Crystal & Symmetry & Functional & Remark & Result \\
\hline
rhombohedral ErNb₃C₄ & R3̄m, rhombohedral & r2SCAN meta-GGA & 4f moments left out & magnetic moment per formula unit 0.00 μB \\
MnRh3 & Pm-3m & revTPSS & - & total magnetic moment 0.00 μB per formula unit \\
Na3Tl & Pm-3n & r2SCAN meta-GGA & - & net moment 0.00 μB per formula unit \\
hexagonal FeNiSb & P6̄2m, hexagonal & BEEF-vdW & not the ground state & total magnetic moment 2.29 μB/formula unit \\
RbNdTa2O6 & P-1 & r2SCAN meta-GGA & 4f moments left out & magnetic moment 0.00 μB/formula unit \\
PtRuO4 & Cmmm & r2SCAN meta-GGA & - & total magnetic moment per formula unit 0.00 μB \\
YNiCoO4 & Pmmn & r²SCAN+U & - & total spin moment 0.00 μB/formula unit \\
trigonal MgIn₄As₄Te & P3̄m1, trigonal & r²SCAN+rVV10 & - & net moment per formula unit 0.00 μB \\
orthorhombic NaMgFeF₆ & Imma, orthorhombic & r²SCAN+U & - & net moment per formula unit 0.00 μB \\
tetragonal Ti₆Al₇ & P4/m, tetragonal & r2SCAN meta-GGA & - & net moment per formula unit 0.00 μB \\
CaFeO2Br & C2/m & GGA-PBEsol & other calculations of this phase find no net moment & net moment per formula unit 3.89 μB \\
triclinic CuV₂O₆ & P1̄, triclinic & HISS & - & total magnetic moment per formula unit 1.00 μB \\
orthorhombic OsCl₄ & Cmmm, orthorhombic & r²SCAN+rVV10 & - & net magnetic moment 0.00 μB per formula unit \\
monoclinic SrFeNpO₅ & C2/c, monoclinic & r²SCAN+U & - & magnetic moment 5.00 μB/formula unit \\
rhombohedral Sr₃GdRhO₆ & R3̄c, rhombohedral & r2SCAN meta-GGA & - & magnetic moment per formula unit 7.00 μB \\
orthorhombic CoPd & Pmma, orthorhombic & r²SCAN-L & - & net magnetic moment 2.28 μB/formula unit \\